r2SCAN run on Sb2P5O16 [Pc] finished: electron effective mass m* = 8.60 m_e
r²SCAN+rVV10 run on Rb4CeTb3S8 [#166] finished: electron effective mass m* = 0.64 m_e
r²SCAN+SOC run on Cs4TlCl5 [#79] (remark: doubtful) finished: electron effective mass m* = 1.43 m_e
r2SCAN run on GdLu3S6 [#11] finished: electron effective mass m* = 0.72 m_e
r²SCAN+D3(BJ)-ATM+SOC run on C4H20B4I2N2O6 [#2], at 3 GPa (remark: doubtful) finished: electron effective mass m* = 8.02 m_e
r2SCAN run on CdAu2F8 [#124] finished: electron effective mass m* = 1.60 m_e
r²SCAN+rVV10 run on In2(BF4)F [#8] finished: electron effective mass m* = 0.15 m_e
r²SCAN, without spin-orbit coupling, over all directions run on PbGeO3 [R-3] finished: electron effective mass m* = 0.61 m_e
r²SCAN+rVV10 run on C12H14O10 [#2] finished: electron effective mass m* = 7.10 m_e
r²SCAN+U run on CuMn2O4 [#74] finished: electron effective mass m* = 0.49 m_e
r2SCAN run on CuSnAsS4 [#74] finished: electron effective mass m* = 0.36 m_e
SCAN+rVV10 run on Mg8SSe7 [P3m1] finished: electron effective mass m* = 0.22 m_e
PBEsol run on Zn6SeTe5 [#25] finished: electron effective mass m* = 0.09 m_e
r²SCAN+rVV10 run on AcI3 [#176] finished: electron effective mass m* = 0.69 m_e
r²SCAN+rVV10 run on RbDyGeBr6 [#149] finished: electron effective mass m* = 1.40 m_e
r2SCAN run on half-Heusler VCoSn finished: electron effective mass m* = 0.59 m_e
r²SCAN+rVV10 run on ZnAl4S7 [#31] finished: electron effective mass m* = 0.56 m_e
mBEEF run on Be4ZnSe5 [I-4m2] finished: electron effective mass m* = 0.42 m_e
r2SCAN run on CdHg3Mg4S2Se6 [#8], -2% uniaxial strain along [010] finished: electron effective mass m* = 0.11 m_e
LDA run on RbAlSe2 [#140] finished: electron effective mass m* = 0.21 m_e
vdW-DF-C09 run on Ag2TiBr6 [#148] (remark: doubtful) finished: electron effective mass m* = 1.33 m_e
r²SCAN+rVV10 run on Fr2KAmCl6 [#225] finished: electron effective mass m* = 18.00 m_e
r2SCAN run on Li2CaHfSe4 [#10] finished: electron effective mass m* = 0.52 m_e
r²SCAN+rVV10 run on In2SiS3 [#2] finished: electron effective mass m* = 0.46 m_e
GLLB-SC run on Y3BiS4Se2 [#6] finished: electron effective mass m* = 0.68 m_e
AM05 run on LiAgCaPbBr6 [#146] finished: electron effective mass m* = 0.86 m_e
vdW-DF-cx run on Rb2ThSnS4 [#10] finished: electron effective mass m* = 0.86 m_e
r²SCAN+rVV10 run on CsRbAu2ZrTe4 [#3] finished: electron effective mass m* = 0.61 m_e
r2SCAN run on Ga2O3 [#148] finished: electron effective mass m* = 0.27 m_e; vs measured: Ga2O3 (β, C2/m): electron mass = 0.28 m_e
TASK run on HfSi2C3 [#156] (remark: doubtful) finished: electron effective mass m* = 0.74 m_e
r²SCAN+rVV10 run on C10H14N8O5 [Pmmn] finished: electron effective mass m* = 5.30 m_e
r2SCAN run on Pb2TmSbO6 [#15] finished: electron effective mass m* = 0.42 m_e